Simulation summary

ordered YIn$_{0.5}$Al$_{1.5}$ (#194)
functional: r²SCAN
cell volume V: 256.4 Å³
number of atoms in the cell: 12
volume per atom: 21.37 Å³

RbAg$_2$SbS$_4$ (#154)
functional: LDA
cell volume V: 596.6 Å³
number of formula units Z: 3

ordered Hf$_{0.5}$Zr$_{0.5}$O$_2$ (#65)
functional: PET-MAD-S 1.6 (machine-learned potential)
cell volume V: 152.4 Å³
number of atoms in the cell: 12

Th$_2$RhIrP$_2$ (#44)
functional: r²SCAN
cell volume V: 239.6 Å³
number of formula units Z: 2